r²SCAN run on interface between Sb and GaP(001) finished: interfacial energy γ = 0.76 J/m2
r²SCAN run on interface between AuCu₃ and GaP(001) finished: interfacial energy γ = 0.96 J/m2
r²SCAN run on interface between TiCu and O-terminated diamond(110) finished: interfacial energy γ = -4.57 J/m2
r²SCAN run on TiGe2 on CdSe(0001) finished: interfacial energy γ = 0.532 J/m2
r²SCAN run on interface between ScSe and Ge(001) finished: interfacial energy γ = 0.46 J/m2
r²SCAN run on interface between TiSi and Si(001), with Pt segregated at the interface finished: interfacial energy γ = 1.09 J/m2
r²SCAN run on interface between LaPt₂ and ZnO(0001) finished: interfacial energy γ = -1.98 J/m2
r²SCAN run on Os on Si(111) finished: interfacial energy γ = 1.00 J/m2
r²SCAN run on interface between TaCr₂ and AlGaAs₂(001) finished: interfacial energy γ = 1.18 J/m2
r²SCAN run on interface between PdSi and ZnS(001) finished: interfacial energy γ = 0.97 J/m2
r²SCAN run on NiSi2 on GaSb(110) finished: interfacial energy γ = 0.977 J/m2
r²SCAN run on interface between YSi and InP(110) finished: interfacial energy γ = -0.58 J/m2
r²SCAN run on MoSi2 on InGaP2(001) finished: interfacial energy γ = 1.71 J/m2
r²SCAN run on PdH on β-Ga2O3(010) finished: interfacial energy γ = 1.52 J/m2
r²SCAN run on interface between Ni₂Si and Si(001), with N segregated at the interface finished: interfacial energy γ = 1.00 J/m2
r²SCAN run on interface between Hf₅Ga₃ and 3C-SiC(110) finished: interfacial energy γ = 1.81 J/m2
r²SCAN run on HfRh3 on SiGe(110) finished: interfacial energy γ = -0.70 J/m2
r²SCAN run on interface between NbPt₂ and Si(110) finished: interfacial energy γ = -0.37 J/m2
r²SCAN run on interface between NbB and 4H-SiC(0001̄) finished: interfacial energy γ = 2.83 J/m2
r²SCAN run on interface between LaS and AlN(0001) finished: interfacial energy γ = 1.71 J/m2
r²SCAN run on CaSi on ZnSe(001) finished: interfacial energy γ = -1.37 J/m2
r²SCAN run on interface between Bi and AlGaSb₂(110) finished: interfacial energy γ = 0.63 J/m2
r²SCAN run on interface between Pt₃Si and 6H-SiC(0001̄) finished: interfacial energy γ = 0.44 J/m2
r²SCAN run on interface between YRh₅ and α-Ga₂O₃(0001) finished: interfacial energy γ = -1.07 J/m2